According to r²SCAN+rVV10, Nd5Bi3 (P63/mcm) has a Nd 5d partial density of states at the Fermi level per eV per Nd atom of 1.18, a Bi 6s partial density of states at the Fermi level per eV per Bi atom of 0.005 and a Bi 6p partial density of states at the Fermi level per eV per Bi atom of 0.083. According to DFT (r2SCAN), Cu3GeSe2S2 (Fmm2, no. 42) has a Cu 3d partial density of states at the Fermi level per eV per Cu atom of 0.61, a Ge 4s partial density of states at the Fermi level per eV per Ge atom of 0.010, a Ge 4p partial density of states at the Fermi level per eV per Ge atom of 0.043, a Se 4p partial density of states at the Fermi level per eV per Se atom of 0.79 and a S 3p partial density of states at the Fermi level per eV per S atom of 0.42. At the DFT (r2SCAN) level, ordered Hf1.5Zr0.5Co (Fmm2, no. 42) shows a Hf 5d partial density of states at the Fermi level per eV per Hf atom of 0.66, a Zr 4d partial density of states at the Fermi level per eV per Zr atom of 0.68 and a Co 3d partial density of states at the Fermi level per eV per Co atom of 0.47. At the DFT (r2SCAN) level, AlCrRu2 (P4/mmm, no. 123) shows a Ru 4d partial density of states at the Fermi level per eV per Ru atom of 0.89, a Cr 3d partial density of states at the Fermi level per eV per Cr atom of 1.56 and an Al 3p partial density of states at the Fermi level per eV per Al atom of 0.20. At the DFT (r2SCAN) level, TiRh2Sb (I4/mmm, no. 139) shows a Rh 4d partial density of states at the Fermi level per eV per Rh atom of 0.50, a Ti 3d partial density of states at the Fermi level per eV per Ti atom of 0.69, a Sb 5s partial density of states at the Fermi level per eV per Sb atom of 0.014 and a Sb 5p partial density of states at the Fermi level per eV per Sb atom of 0.23. According to DFT (r2SCAN), Ga4In2Ba (Immm, no. 71) has a Ba 5d partial density of states at the Fermi level per eV per Ba atom of 0.66, an In 5s partial density of states at the Fermi level per eV per In atom of 0.080, an In 5p partial density of states at the Fermi level per eV per In atom of 0.27, a Ga 4s partial density of states at the Fermi level per eV per Ga atom of 0.043 and a Ga 4p partial density of states at the Fermi level per eV per Ga atom of 0.26. According to DFT (r2SCAN), InBa (Cmcm, no. 63) has a Ba 5d partial density of states at the Fermi level per eV per Ba atom of 0.27, an In 5s partial density of states at the Fermi level per eV per In atom of 0.034 and an In 5p partial density of states at the Fermi level per eV per In atom of 0.20. According to DFT (r2SCAN), V4AuZnC2 (P-6m2) has a V 3d partial density of states at the Fermi level per eV per V atom of 0.82, an Au 5d partial density of states at the Fermi level per eV per Au atom of 0.083, a Zn 3d partial density of states at the Fermi level per eV per Zn atom of 0.013 and a C 2p partial density of states at the Fermi level per eV per C atom of 0.027.